[r2SCAN+rVV10] LiBaCl3 (R-3c, no. 167): theoretical density = 3.60 g/cm^3, energy relative to competing phases = 29 meV atom⁻¹, atomisation energy per atom = 4.20 eV per atom
[r2SCAN+rVV10] KNiP (P4/nmm, no. 129): theoretical density = 2.82 g/cm^3, atomisation energy per atom = 3.62 eV per atom, N(E_F) = 0.71 per eV per atom
[r²SCAN] MnCr4VS8 (P2/m): theoretical density = 3.95 g/cm^3, energy relative to competing phases = 16 meV atom⁻¹, atomisation energy per atom = 4.36 eV per atom
[r²SCAN] rubidium trifluorozincate (P63/mmc, no. 194): theoretical density = 4.29 g/cm^3, energy relative to competing phases = 67 meV atom⁻¹, atomisation energy per atom = 3.72 eV per atom
[r2SCAN+rVV10] K4NaAs2 (R-3m, no. 166): theoretical density = 2.38 g/cm^3, energy relative to competing phases = 44 meV atom⁻¹, atomisation energy per atom = 2.04 eV per atom
[r²SCAN] Mo3S4 (R-3), no spin: theoretical density = 5.11 g/cm^3, atomisation energy per atom = 4.89 eV per atom, N(E_F) = 0.58 per eV per atom; vs expt.: Mo3S4 (R-3): density 5.2 g/cm³ (X-ray density from lattice parameters)
[r²SCAN] SrAl2ThO6 (Pmma, no. 51): theoretical density = 7.24 g/cm^3, atomisation energy per atom = 6.75 eV per atom
[r²SCAN] cubic rubidium tantalate: theoretical density = 7.96 g/cm^3, atomisation energy per atom = 6.28 eV per atom
[r2SCAN+rVV10] Cs4CaCdSe4 (Pban): theoretical density = 4.25 g/cm^3, energy relative to competing phases = 34 meV atom⁻¹, atomisation energy per atom = 3.20 eV per atom
[r²SCAN] potassium metaarsenite (Ibam, no. 72): theoretical density = 3.30 g/cm^3, atomisation energy per atom = 3.98 eV per atom
[r²SCAN] LaIrGa2 (Cmcm, no. 63), no spin: theoretical density = 9.58 g/cm^3, atomisation energy per atom = 4.97 eV per atom, N(E_F) = 0.68 per eV per atom
[r²SCAN] CsTaMoO6 (Imma, no. 74), no spin: theoretical density = 6.00 g/cm^3, atomisation energy per atom = 6.07 eV per atom